Formula & Symmetry & System & measured & Theory & Remark & Electronic heat capacity coefficient γ [mJ/(mol K²)] \\
\hline
intermetallic WRuNi2 & I4/mmm, tetragonal & - & - & PBEsol+DMFT & - & 10.976 \\
Rh5Mg & Cmmm & - & - & PBEsol+DMFT & - & 23.526 \\
intermetallic YCo2Zn(11-20) slab & R3m, rhombohedral & t_film = 4.0 Å & - & PBEsol+DMFT & - & 35.832 \\
intermetallic HfTiFe4Al2 & P4/mmm, tetragonal & 1/1 SL & - & PBEsol+DMFT & - & 48.656 \\
intermetallic NiCu3 & Pmmm, orthorhombic & - & - & PBEsol+DMFT & - & 6.464 \\
NiSi2 & Fm-3m & - & - & PBEsol+DMFT & - & 2.085 \\
Ta3Ti2CN4 & P-6m2, hexagonal & - & - & PBEsol+DMFT & - & 11.04 \\
alpha-Co & P63/mmc, hexagonal & [1-100] axis strained uniaxially by -1% & unstrained Co (P63/mmc): Sommerfeld coefficient = 4.73 mJ/(mol K²) (low-temperature specific heat) & PBEsol+DMFT & - & 12.58 \\
barium rhodium germanide (BaRh2Ge2) & I4/mmm, tetragonal & - & - & PBEsol+DMFT & - & 2.925 \\
Ni4Pt4Cu & I4/mmm & +1.5% biaxial strain in the (110) plane & - & PBEsol+DMFT & - & 80.937 \\
intermetallic IrCo6Ni5 & Cmmm, orthorhombic & - & - & PBEsol+DMFT & - & 232.3 \\
NaLi2MoO4 & P-421m & - & - & PBEsol+DMFT & - & 20.544 \\
Ti2TaVN2 & P4mm & -1.5% biaxial strain in the (100) plane, other dimensions held & - & PBEsol+DMFT & - & 9.360 \\
Cr2CN & P-6m2, hexagonal & 1/1 SL & - & PBEsol+DMFT & - & 6.532 \\
intermetallic IrCo & Pm-3m, cubic & - & - & PBEsol+DMFT & not the ground state & 29.02 \\
scandium iron aluminum silicide (Sc2FeAl4Si2) & I4/mmm, tetragonal & - & - & PBEsol+DMFT & - & 11.781 \\
La3YCo4 & Imm2 & - & - & PBEsol+DMFT & - & 76.472 \\
intermetallic Ta3W2Mo(010) slab & Cmmm, orthorhombic & t_film = 13.6 Å & - & PBEsol+DMFT & - & 11.322 \\
cobalt selenide (CoSe2) & - & film with its surfaces parallel to the (100) planes, thickness ≈ 9 Å, S substituted for the outermost Se & - & PBEsol+DMFT & - & 9.198 \\
manganese iron carbide (MnFe2C) & P21/c, monoclinic & - & - & PBEsol+DMFT & - & 19.224 \\
intermetallic CaPd2Au4(101) slab & I4/mmm, tetragonal & t_film = 4.2 Å & - & PBEsol+DMFT & - & 5.859 \\
niobium tungsten germanide (NbWGe) & P-62m, hexagonal & - & - & PBEsol+DMFT & - & 2.352 \\
yttrium hafnium titanium oxide (Y6HfTiO2) & P4/mmm, tetragonal & 1/1 SL & - & PBEsol+DMFT & - & 31.17 \\
cobalt aluminum silicide (Co4Al3Si) & P4/mmm, tetragonal & - & - & PBEsol+DMFT & - & 23.448 \\
V2Sn3SSe9 & P3m1 & - & - & PBEsol+DMFT & - & 84.50 \\
intermetallic CoPt4Ni & P4/mmm, tetragonal & [100] axis strained uniaxially by +0.75% & - & PBEsol+DMFT & - & 69.24 \\
V2CAs2 & R-3m & +0.75% biaxial strain in the (0001) plane & - & PBEsol+DMFT & - & 9.560 \\
lanthanum cobalt carbide (LaCoC) & P21/c, monoclinic & (001)-oriented surface, t_film = 11.1 Å & - & PBEsol+DMFT & - & 5.898 \\
L10 CoPt & - & +4.5% biaxial strain in (001), no Poisson relaxation & - & PBEsol+DMFT & - & 81.46 \\
intermetallic NiAg4Sn & C2/m, monoclinic & - & - & PBEsol+DMFT & - & 7.128 \\
B2 NiAl & Pm-3m, cubic & - & - & PBEsol+DMFT & - & 2.002 \\
yttrium rhodium gallium silicide (YRh2GaSi) & P4/nmm, tetragonal & (100)-oriented surface, t_film = 4.1 Å & - & PBEsol+DMFT & - & 4.965 \\